DFT results

r2SCAN run on cubic PmB3H12 (space group Fm-3c, cubic) finished: conventional cell volume = 1450 Å³, number of formula units Z = 8
PET-OMAD-S (machine-learned potential) run on rhombohedral Ti5C3P2 (space group R-3m, rhombohedral) finished: conventional cell volume (hexagonal axes, 30 atoms) = 351.9 Å³
r2SCAN+rVV10 run on monoclinic C6H16N2O6 (space group P21, monoclinic) finished: conventional cell volume (Z = 2) = 480.0 Å³, volume per atom = 8.000 Å³
r2SCAN run on orthorhombic Bi4Th3La (space group Cmmm, orthorhombic) finished: conventional cell volume = 555.8 Å³, number of atoms in the cell = 16, volume per atom = 34.74 Å³
PET-MAD-S 1.6 (machine-learned potential) run on orthorhombic Mg3STe2 (space group Imm2, orthorhombic) finished: conventional cell volume (12 atoms) = 354.6 Å³, volume per atom = 29.55 Å³
PBEsol run on hexagonal Al6TiCo (space group P-6m2, hexagonal) finished: conventional cell volume = 124.2 Å³, number of formula units Z = 1, volume per atom = 15.52 Å³
r2SCAN+rVV10 run on orthorhombic Sn2Co3Ge2 (space group Immm, orthorhombic) finished: conventional cell volume = 212.1 Å³, number of formula units Z = 2, volume per atom = 15.15 Å³
r2SCAN run on orthorhombic InGe2Te3 (space group Immm, orthorhombic) finished: conventional cell volume = 334.7 Å³, number of atoms in the cell = 12, volume per atom = 27.89 Å³
LDA run on orthorhombic Al3B3N5As (space group Amm2, orthorhombic) finished: conventional cell volume = 288.8 Å³, number of formula units Z = 2
HSE06 run on rhombohedral AcCsTe2 (space group R-3m, rhombohedral) finished: conventional cell volume (hexagonal axes) = 557.2 Å³, number of atoms in the cell = 12
r2SCAN+rVV10 run on Ni3GeS5 (space group R-3m) finished: conventional cell volume (hexagonal axes, Z = 24) = 3465 Å³
PET-OMat-S (machine-learned potential) run on tetragonal Cd2SO (space group P4/mmm, tetragonal) finished: conventional cell volume = 69.72 Å³, number of atoms in the cell = 4
r2SCAN+rVV10 run on orthorhombic Cu3AsSe4 (space group Pmn21, orthorhombic) finished: conventional cell volume = 337.0 Å³, number of formula units Z = 2
r2SCAN run on orthorhombic Zr2Hf7Sc (space group Cmmm, orthorhombic) finished: conventional cell volume (Z = 2) = 450.2 Å³, volume per atom = 22.51 Å³
rev-vdW-DF2 run on trigonal H8TiP2F6 (space group P-3m1, trigonal) finished: conventional cell volume = 183.0 Å³, number of formula units Z = 1
r2SCAN run on tetragonal BaSe2S (space group P-421m, tetragonal) finished: conventional cell volume (8 atoms) = 225.1 Å³
SevenNet-l3i5 (machine-learned potential) run on tetragonal Ni2ZrSi2 (space group I4/mmm, tetragonal) finished: conventional cell volume = 138.1 Å³, number of atoms in the cell = 10, volume per atom = 13.81 Å³
PBE run on B19 IrMo (space group Pmma, orthorhombic) finished: conventional cell volume = 59.81 Å³, number of atoms in the cell = 4
PBEsol run on monoclinic MnMgSeTe (space group Pm, monoclinic) finished: conventional cell volume = 87.79 Å³, number of formula units Z = 1, volume per atom = 21.95 Å³
r2SCAN run on rhombohedral CdPb3Se2Te2 (space group R3m, rhombohedral) finished: conventional cell volume (hexagonal axes, Z = 3) = 727.6 Å³, volume per atom = 30.31 Å³
r2SCAN run on cubic Cu19Pd13 (space group Fm-3m, cubic) finished: conventional cell volume (128 atoms) = 1656 Å³
r2SCAN+rVV10 run on rhombohedral PtYCl7 (space group R3, rhombohedral) finished: conventional cell volume (hexagonal axes) = 729.5 Å³, number of formula units Z = 3, volume per atom = 27.02 Å³
PET-OMat-S (machine-learned potential) run on rhombohedral Zn2AuCuGe2 (space group R3m, rhombohedral) finished: conventional cell volume (hexagonal axes) = 321.1 Å³, number of atoms in the cell = 18
HSE06+D3 run on rhombohedral ZnC2Se2O6F6 (space group R-3, rhombohedral) finished: conventional cell volume (hexagonal axes) = 731.3 Å³, number of formula units Z = 3
PBEsol run on rhombohedral SnCoF6 (space group R-3, rhombohedral) finished: conventional cell volume (hexagonal axes) = 326.3 Å³, number of formula units Z = 3
r2SCAN+U run on monoclinic double perovskite IrCoSr2O6 (space group C2/m, monoclinic) finished: conventional cell volume = 246.4 Å³, number of atoms in the cell = 20
r2SCAN+rVV10 run on monoclinic HfTe5 (space group Cm, monoclinic) finished: conventional cell volume = 389.3 Å³, number of atoms in the cell = 12, volume per atom = 32.44 Å³
r2SCAN+rVV10 run on orthorhombic SnZrMg6 (space group Amm2, orthorhombic) finished: conventional cell volume (Z = 2) = 352.1 Å³
PBEsol run on Ti3Co2PtSi3 (space group Cm) finished: conventional cell volume (Z = 2) = 260.2 Å³
rev-vdW-DF2 run on hexagonal ZnCaGeSb2 (space group P-6m2, hexagonal) finished: conventional cell volume (Z = 2) = 285.1 Å³
r2SCAN run on tetragonal MgPtRhHf (space group I-4m2, tetragonal) finished: conventional cell volume = 130.6 Å³, number of atoms in the cell = 8
LDA run on trigonal InCuAg (space group P3m1, trigonal) finished: conventional cell volume (Z = 2) = 96.05 Å³